Calculated properties

Experiment gives HgTe (F-43m) a standard entropy of 27 cal/(mol K) (298 K). At the r²SCAN+rVV10 level, HgTe (P3221) shows a vibrational contribution to the entropy at 50 K of 31.2 J/(mol K), a vibrational contribution to the entropy at 100 K of 57.8 J/(mol K), a vibrational contribution to the entropy at 200 K of 89.8 J/(mol K), a vibrational contribution to the entropy at 298 K of 109.2 J/(mol K), a vibrational contribution to the entropy at 600 K of 143.8 J/(mol K) and a vibrational contribution to the entropy at 1000 K of 169.2 J/(mol K).